Formula & Space group & System & Functional & Remark & Result \\
\hline
Sc6AuGa3 & P21/m & - & r²SCAN & - & bandgap calculated with spin–orbit coupling (SOC) 0.00 eV \\
Cr1 In1 Te2 & R3m & - & r2SCAN+rVV10 & - & bandgap calculated with spin–orbit coupling (SOC) 0.00 eV \\
Ac1 Ge2 Li1 Pd2 & P-3m1 & - & r²SCAN & - & bandgap calculated with spin–orbit coupling (SOC) 0.00 eV \\
As3 La6 Sb2 Te1 & C2/m & - & r2SCAN+rVV10 & - & bandgap calculated with spin–orbit coupling (SOC) 0.00 eV \\
SrCuTe$_{0.733}$S$_{0.267}$F & P4/nmm & chemically disordered alloy & HSE & - & bandgap calculated with spin–orbit coupling (SOC) 2.42 eV; calculated band-gap bowing 0.48 eV \\
Ag6 Au1 Pd1 & P-6m2 & - & r²SCAN & - & bandgap calculated with spin–orbit coupling (SOC) 0.00 eV \\
Cd1 Fe1 O6 Te1 & P4$_{2}$nm & - & r2SCAN+U & - & bandgap calculated with spin–orbit coupling (SOC) 0.00 eV \\
As$_{2}$S$_{1.875}$O$_{1.125}$ & P2$_{1}$/c & chemically disordered alloy & HSE & The cell didn't keep the structure that is given, since its atoms moved up to 1.7 Å from their sites and it was strained by 7%, so its values are those of a distorted form & bandgap calculated with spin–orbit coupling (SOC) 3.13 eV \\
K2 Pu1 Te4 Th1 & P2/m & - & r2SCAN+rVV10 & - & bandgap calculated with spin–orbit coupling (SOC) 0.00 eV \\
Ge1 Pt5 Si1 & P4/mmm & - & HSE & - & bandgap calculated with spin–orbit coupling (SOC) 0.00 eV \\
Nb2 Ra3 S7 & I4/mmm & - & r2SCAN+rVV10 & - & bandgap calculated with spin–orbit coupling (SOC) 0.00 eV \\
Cd$_{0.75}$Pb$_{0.25}$S & P6$_{3}$mc & chemically disordered alloy & HSE & The cell didn't keep the structure that is given, since its atoms moved up to 1.5 Å from their sites, so its values are those of a distorted form & bandgap calculated with spin–orbit coupling (SOC) 2.06 eV \\